DFT results

HoIr2 (Fd-3m) / r2SCAN / 5d-projected local density of states at the Fermi level per eV per holmium atom 0.41 / 5d-projected local density of states at the Fermi level per eV per iridium atom 0.50
alpha-Nd$_{2}$S$_{3}$ / r2SCAN / shear modulus G 39 GPa / elastic modulus 100 GPa
antiperovskite Ba$_{3}$SnO / r2SCAN / bulk elastic modulus 41 GPa
Na2PuZr2Se6 (C2/m) / r²SCAN+rVV10 / Zr NQCC (absolute value) 6.75 MHz / position of the highest-frequency peak in the zirconium NQR spectrum 1.90 MHz
C$_{10}$H$_{6}$N$_{6}$O$_{3}$ (P$\bar{1}$, triclinic) / r²SCAN+rVV10 / second-order elastic constant C$_{24}$ 3.6 GPa / second-order elastic constant C$_{25}$ 1.0 GPa / second-order elastic constant C$_{26}$ 4.7 GPa / second-order elastic constant C$_{34}$ 4.0 GPa / second-order elastic constant C$_{35}$ -1.2 GPa / second-order elastic constant C$_{36}$ 0.5 GPa
NaTa$_{3}$N$_{5}$ (Cmcm, orthorhombic), electron carriers / r²SCAN + SOC (remark: The undoped crystal's own electrons and holes change the coefficient by 10 μV/K or more up to 10²¹ per cm³ at 300 K, up to 10²¹ at 600 K and up to 10²¹ at 900 K, and the second set's often at heavier doping and lower temperature too. Those values, of which some even have their sign reversed, hang on the overlap, and on giving electrons and holes the same relaxation time. r2SCAN can close a real gap. HSE06 gives these bands no gap) / thermopower S with 1e+18 carriers/cm³ at 600 K 9 μV/K / thermopower S with 1e+19 carriers/cm³ at 600 K 9 μV/K / thermopower S with 1e+20 carriers/cm³ at 600 K 10 μV/K / thermopower S with 1e+21 carriers/cm³ at 600 K 15 μV/K
Ge$_{2}$Sb$_{2}$Se$_{5}$ (P$\bar{3}$m1, trigonal), isolated sheet, 2L / r²SCAN+rVV10 / energy of cleavage 0.31 J/m2
Mg4Pd5In (P4/mmm) / r2SCAN / DOS at the Fermi level 0.36 per eV per atom